First-principles data

| formula | symmetry | theory | onset of direct absorption at 1 per μm [eV] | calculated onset above band gap [eV] | onset of direct absorption at 10 per μm [eV] | direct absorption at 589 nm [per μm] | efficiency of an ideal solar cell 0.5 μm thick by direct absorption [%] |
|---|---|---|---|---|---|---|---|
| Na3Y(BO3)2 | P21/c, No. 14 | r2SCAN shifted to the HSE06 gap | 6.38 | 0.81 | 7.45 | 0.00 | 0.0 |
| RbTl3Cl4 | Cmmm, No. 65 | r2SCAN+rVV10 shifted to the HSE06 gap | 3.47 | 0.06 | 4.36 | 0.00 | 1.3 |
| Rb2Cd3Cl8 | C2/m, No. 12 | r2SCAN+rVV10 shifted to the HSE06 gap | 5.39 | 0.34 | 6.04 | 0.00 | 0.0 |
| Rb2KScBr6 | P21/c, No. 14 | r2SCAN+rVV10 shifted to the HSE06 gap | 4.90 | 0.06 | 4.98 | 0.00 | 0.0 |